Simulation summary

FeLaGe in P4/nmm, No. 129
functional: HSE06
volume of the unit cell: 124.1 Å³
number of formula units Z: 2
volume per atom: 20.69 Å³

TaZr14Hf in Amm2, No. 38
functional: r2SCAN
unit cell volume: 735.4 Å³
number of atoms in the cell: 32

GaAlHgS4 in I-4, No. 82
functional: PET-OMAD-S (machine-learned potential)
cell volume V: 309.8 Å³
number of atoms in the cell: 14

GaNiSi2O6 in R3, No. 146
functional: vdW-DF2
conventional cell volume (hexagonal axes, Z = 3): 304.0 Å³
volume per atom: 10.13 Å³

CdPb2SeO6 in Fm-3m, No. 225
functional: SevenNet-0 (machine-learned potential)
volume of the unit cell (40 atoms): 543.4 Å³

Mg4Ac4Ge4I3Br in Pm
functional: rev-vdW-DF2
volume of the conventional unit cell: 525.8 Å³
number of atoms in the cell: 16

TaMo2 in I4/mmm
functional: PET-OMAD-S (machine-learned potential)
volume of the conventional unit cell (Z = 2): 96.06 Å³

Li2SO4·H2O in P21, No. 4
functional: rev-vdW-DF2
conventional cell volume (Z = 2): 206.6 Å³